Simulation summary

GGA-PBEsol predicts that Au3Ag3Sb2 (gold silver antimonide) (Pmm2) has a unit cell volume of 153.6 Å³ and a number of atoms in the cell of 8.
GGA-PBEsol predicts that intermetallic LiRuIn2 (Fm-3m) has a unit cell volume of 265.4 Å³ and a number of atoms in the cell of 16.
r2SCAN+SOC gives NbTa2C3 (niobium tantalum carbide) (C2/m) a unit cell volume (Z = 2) of 133.8 Å³.
vdW-DF-cx gives intermetallic CaCdSn (P63mc) a unit cell volume (Z = 2) of 154.4 Å³.
PET-OMat-S (machine-learned potential) gives MnP-type palladium monogermanide a unit cell volume of 133.0 Å³, a number of atoms in the cell of 8 and a volume per atom of 16.63 Å³.
r2SCAN meta-GGA predicts that LaNi5Sb3 (Pmm2) has a unit cell volume of 154.6 Å³, a number of formula units Z of 1 and a volume per atom of 17.18 Å³.
r2SCAN+rVV10 gives tellurium(VI) oxide (P-31c) a unit cell volume of 176.2 Å³ and a number of atoms in the cell of 16.
r2SCAN+rVV10 gives Li5AuAs2 (lithium gold arsenide) (Pmma) a unit cell volume (16 atoms) of 259.0 Å³.
r2SCAN meta-GGA gives CaAs2O6 (P-31m) a unit cell volume of 103.4 Å³ and a number of formula units Z of 1.
r2SCAN meta-GGA gives K2Mg(NH2)4 (P21/c) a unit cell volume (Z = 4) of 662.4 Å³.
r2SCAN+U gives MgCrO(PO4) (C2/c) a unit cell volume (Z = 4) of 357.1 Å³.
r2SCAN meta-GGA gives γ-Ir2Zn11 a unit cell volume (Z = 4) of 733.7 Å³.
GGA-PBEsol predicts that yttrium(III) oxide (P-4m2) has a unit cell volume (5 atoms) of 76.58 Å³.
r2SCAN+rVV10 predicts that intermetallic Li4PdBi5 (P4/mmm) has a unit cell volume of 230.2 Å³ and a number of formula units Z of 1.
HSE06 hybrid DFT predicts that RbCuO2 (rubidium copper oxide) (Cmcm) has a unit cell volume (16 atoms) of 314.6 Å³ and a volume per atom of 19.66 Å³.
rigid-ion Morse (force field) predicts that SnSiGe2O8 (Imm2) has a unit cell volume (24 atoms) of 234.5 Å³ and a volume per atom of 9.771 Å³.
r2SCAN+U predicts that PbFeF7 (lead iron fluoride) (C2/c) has a unit cell volume (36 atoms) of 486.7 Å³.
revTPSS gives CsCl-type ScRu a unit cell volume (2 atoms) of 32.26 Å³.
r2SCAN+U gives AlVF6 (aluminum vanadium fluoride) (R-3) a unit cell volume (hexagonal axes) of 278.6 Å³, a number of formula units Z of 3 and a volume per atom of 11.61 Å³.
GGA-PBE predicts that La2GeBr2 (P-3m1) has a unit cell volume of 184.2 Å³ and a number of formula units Z of 1.
rigid-ion Morse (force field) predicts that Sn3SiO8 (Cmmm) has a unit cell volume (24 atoms) of 263.7 Å³ and a volume per atom of 10.99 Å³.
r2SCAN meta-GGA gives In2BP3 (I-4m2) a unit cell volume (12 atoms) of 244.8 Å³ and a volume per atom of 20.40 Å³.
GGA-PBEsol predicts that SrCu2Sn2 (P-1) has a unit cell volume of 108.5 Å³ and a number of formula units Z of 1.
r2SCAN meta-GGA gives intermetallic Rh4GaAlSn2 (Pmmm) a unit cell volume of 121.7 Å³ and a number of formula units Z of 1.
r2SCAN meta-GGA gives Ba4Si23 (barium silicide) (Pm-3n) a unit cell volume of 1110 Å³, a number of formula units Z of 2 and a volume per atom of 20.56 Å³.
vdW-DF3-opt1 predicts that intermetallic PdAl2 (Fm-3m) has a unit cell volume of 207.7 Å³ and a number of formula units Z of 4.
GGA-PBEsol gives In3GaN3Sb (R3m) a unit cell volume (hexagonal axes) of 436.2 Å³, a number of formula units Z of 3 and a volume per atom of 18.18 Å³.
GGA-PBEsol gives cesium hexachloroantimonate(V) (R-3) a unit cell volume (hexagonal axes, 24 atoms) of 724.0 Å³ and a volume per atom of 30.17 Å³.
r2SCAN meta-GGA predicts that CsSbClF3 (Pbca) has a unit cell volume (Z = 8) of 1129 Å³.
HSE06 hybrid DFT gives KBa5(BO3)3Te (I4/mcm) a unit cell volume (152 atoms) of 2833 Å³ and a volume per atom of 18.64 Å³.
HSE06 hybrid DFT gives tungsten silicide (Fddd) a unit cell volume (Z = 8) of 319.2 Å³ and a volume per atom of 13.30 Å³.
r2SCAN meta-GGA gives intermetallic La2Ni3Ga5 (Ibam) a unit cell volume of 712.4 Å³, a number of atoms in the cell of 40 and a volume per atom of 17.81 Å³.